{"compound": "ordered Mg0.75Hg0.25Se(0 1 0) surface", "space_group": "Pmn21", "system": "outermost layer MgHgSe2, subsurface Mg2Se2", "method": "r²SCAN+rVV10", "tensile surface stress averaged over directions [N/m]": 0.1}
{"compound": "CuSbTe", "space_group": "Pnma", "method": "r²SCAN+rVV10", "absorption of a small sphere in water (400 to 700 nm) [μm²/μm³]": 11, "absorption of a small sphere in water (700 to 1350 nm) [μm²/μm³]": 3.7}
{"compound": "HgP2", "space_group": "Pna21", "system": "self-localized hole", "method": "r²SCAN", "remark": "no self-trapped carrier was found", "trapping energy [eV]": 0.00}
{"compound": "BaMn2As2", "space_group": "I4/mmm", "system": "T/K = 600", "method": "r²SCAN", "lattice thermal conductivity (a) [W/(m K)]": 2.2, "lattice thermal conductivity (b) [W/(m K)]": 2.2, "lattice thermal conductivity (c) [W/(m K)]": 1.2}
{"compound": "Sc2ZrIn3", "space_group": "P4/mmm", "method": "r²SCAN", "mean Bader basin volume (Sc) [Å³]": 13.8, "mean Bader basin volume (Zr) [Å³]": 18.6, "mean Bader basin volume (In) [Å³]": 28.8}
{"compound": "Mg4La2PtAg", "space_group": "Amm2", "method": "r²SCAN", "lattice constant a [Å]": 8.315, "lattice constant b [Å]": 4.448, "lattice constant c [Å]": 10.54, "density [g/cm³]": 5.777, "mean distance to the nearest neighbour [Å]": 2.859}
{"compound": "rhombohedral BiI3", "system": "Sn_Bi", "method": "r²SCAN+rVV10 with HSE06 band edges", "transition level above valence band (0/-1) [eV]": 1.36, "transition level below conduction band (0/-1) [eV]": 1.72}
{"compound": "MgC2", "space_group": "P42/mnm", "system": "(110) plane strained biaxially by -0.8%", "method": "r²SCAN", "calculated smallest direct gap [eV]": 3.208}
{"compound": "TiNb2Si6", "space_group": "C222", "method": "r²SCAN", "electrons per atom (filled shells, Ti 3d)": 3.1, "band centre from the Fermi level (filled shells, Ti 3d) [eV]": -2.02, "electrons per atom (filled shells, Nb 4d)": 4.6, "band centre from the Fermi level (filled shells, Nb 4d) [eV]": -2.81, "electrons per atom (filled shells, Si 3p)": 2.7, "band centre from the Fermi level (filled shells, Si 3p) [eV]": -4.09}
{"compound": "HfTaNb4", "space_group": "C2/m", "method": "r²SCAN", "field gradient Vzz (Hf) [×10²¹ V/m²]": -4.86, "field gradient's asymmetry (Hf)": 0.81, "quadrupole coupling size (Hf) [MHz]": 396, "highest NQR line (Hf) [MHz]": 79.0, "field gradient Vzz (Ta) [×10²¹ V/m²]": 3.53, "field gradient's asymmetry (Ta)": 0.74}
{"compound": "Cu2Ga2TeSe3", "space_group": "C2", "method": "HSE06+SOC", "undoped conductivity over relaxation time (900 K) [×10¹⁸ per Ω m s]": 0.0022}
{"compound": "MnH2Br6", "space_group": "C2/c", "method": "r²SCAN+U+rVV10", "magnetisation [T]": 0.15}